Simulation summary

Calculations on Fr2RbRuF6 (Fm-3m) with HSE06 hybrid DFT yield a largest sphere-integrated Ru moment magnitude of 0.66 μ_B. Calculations on monoclinic Mn3O13P3 (P2_1/m, monoclinic) with HSE06 hybrid DFT yield a largest sphere-integrated Mn moment magnitude of 3.25 μ_B.